First-principles data

- 3R-MoS2 [R3m]: DFT-LDA unit cell volume (hexagonal axes, 9 atoms) 152.5 Å³
- Bi2Hg3Te6 [P31m]: r²SCAN+D4 conventional cell volume 378.8 Å³, number of atoms in the cell 11, volume per atom 34.44 Å³
- Re6PbGeC2 [P4/mmm, tetragonal]: PET-OMat-S (machine-learned potential) unit-cell volume (10 atoms) 143.0 Å³
- Sr3SiO [Imma, orthorhombic]: GGA-PBEsol unit cell volume 495.7 Å³, number of atoms in the cell 20, volume per atom 24.78 Å³